formula  symmetry  case  method  remark  electron effective mass [m_e]
Cu1 Dy3 S7 Si1  P63, No. 173  -  DFT (r2SCAN)  -  0.81
F6 Fr3 Mn1  I4/mmm, No. 139  -  r2SCAN+U  -  3.20
Li2Sc2STe3  C2  -  r2SCAN+D3(BJ)-ATM  -  1.12
B2 Ca1 Mo1 O6  C2/c, No. 15  -  r2SCAN+U  -  11.00
WMo2Se2S4  P3m1  -  r2SCAN+rVV10  -  0.66
C6H2Br2N2O  P212121  at 2 GPa  SOGGA11  doubtful  4.89
As2 Ba3 Sb4 Sr3  P-62m, No. 189  -  r2SCAN+rVV10  -  0.15
Cl12 Mn5 Zn1  C2/m, No. 12  -  r2SCAN+U+rVV10  -  1.60